DFT-r2SCAN run on ordered KTe0.75Se0.25 (Pm) finished: unit cell volume (8 atoms) = 277.1 Å³
r2SCAN+D3(BJ) run on ordered AlSe0.75S0.25 (Cm) finished: unit cell volume = 384.9 Å³, number of atoms in the cell = 16
DFT-r2SCAN run on Nb1 Ta3 (P4_2/mmc) finished: unit cell volume = 148.0 Å³, number of formula units Z = 2
DFT-PBEsol run on LaAg2AlPb (I41/amd) finished: unit cell volume (Z = 8) = 918.2 Å³
DFT-PBEsol run on wurtzite CdSe (P63mc) finished: unit cell volume (Z = 2) = 112.1 Å³
DFT-HSE06 run on F6 Hg1 Li1 Rb1 (P312) finished: unit cell volume (9 atoms) = 159.3 Å³, volume per atom = 17.70 Å³
DFT-r2SCAN run on O4 Zn5 (P-4m2) finished: unit cell volume = 118.0 Å³, number of formula units Z = 1
SevenNet-l3i5 (machine-learned potential) run on C3 Si1 Ta8 (P-3m1) finished: unit cell volume (12 atoms) = 180.3 Å³
DFT-r2SCAN run on Ca2 La1 Y1 Zn2 (Pm) finished: unit cell volume = 177.4 Å³, number of formula units Z = 1
DFT-r2SCAN run on ScRh4Ir (C2/m) finished: unit cell volume (Z = 4) = 347.3 Å³
DFT-r2SCAN run on O6 Sr2 Tc1 Y1 (P2_1/c) finished: unit cell volume = 275.2 Å³, number of formula units Z = 2
DFT-PBE run on RuCo8Zn7Sb8 (Fm-3m) finished: unit cell volume = 1571 Å³, number of atoms in the cell = 96
DFT-PBEsol run on As3 Bi4 Se1 (Pm) finished: unit cell volume (Z = 1) = 216.3 Å³, volume per atom = 27.04 Å³
MS2 run on H1 In1 O1 Se1 (P2_1/m) finished: unit cell volume = 136.1 Å³, number of formula units Z = 2
SevenNet-0 (machine-learned potential) run on Ba2ZrTiO6 (P4mm) finished: unit cell volume = 144.7 Å³, number of formula units Z = 1, volume per atom = 14.47 Å³
DFT-PBEsol run on ZrHf7Si8 (Pmmm) finished: unit cell volume = 272.8 Å³, number of formula units Z = 1, volume per atom = 17.05 Å³
DFT-r2SCAN run on Ru2 Ta3 (R-3m) finished: unit cell volume (hexagonal axes) = 482.1 Å³, number of formula units Z = 6
DFT-PBEsol run on Ba2 In1 O6 Os1 (Fm-3m) (remark: not the ground state) finished: unit cell volume = 550.5 Å³, number of atoms in the cell = 40
mBEEF run on Bi1 K1 Mg2 Rb1 Sb1 (Imm2) finished: unit cell volume (24 atoms) = 821.7 Å³
r2SCAN+U run on Cu1 F6 Mn2 (C2/m) finished: unit cell volume = 219.6 Å³, number of formula units Z = 2
HISS+SOC run on V5Tl (Cmmm) finished: unit cell volume = 171.2 Å³, number of atoms in the cell = 12, volume per atom = 14.27 Å³
DFT-r2SCAN run on Al1 Mg3 Ni4 (P4/mmm) finished: unit cell volume (8 atoms) = 105.7 Å³, volume per atom = 13.21 Å³
DFT-PBE run on Tm3Mn3C (P21/c) finished: unit cell volume (Z = 4) = 536.2 Å³, volume per atom = 19.15 Å³
DFT-PBEsol run on Pb2CdS2Se (I4/mmm) finished: unit cell volume = 295.6 Å³, number of atoms in the cell = 12
optB88-vdW run on HfIrGe (P-6m2) finished: unit cell volume (3 atoms) = 50.69 Å³
MACE-MPA-0+D3(BJ) (machine-learned potential) run on SmYO2Br2 (Imma) finished: unit cell volume = 496.5 Å³, number of atoms in the cell = 24
rev-vdW-DF2 run on Bi1 I2 Se1 Tl1 (P2_1/m) finished: unit cell volume = 377.4 Å³, number of formula units Z = 2, volume per atom = 37.74 Å³
DFT-HSE06 run on As2 Ba3 O8 (R-3m) finished: unit cell volume (hexagonal axes, Z = 3) = 619.7 Å³
r2SCAN+rVV10 run on Cu2 Se1 (P4_32_12) finished: unit cell volume (Z = 4) = 184.2 Å³, volume per atom = 15.35 Å³
DFT-HSE06 run on Sr3IrO6 (C2/m) finished: unit cell volume (20 atoms) = 296.5 Å³
DFT-r2SCAN run on Cd2B5O9I·H2O (P1) finished: unit cell volume (20 atoms) = 212.2 Å³
SevenNet-0 (machine-learned potential) run on β-Co2As2O7 finished: unit cell volume (Z = 2) = 272.7 Å³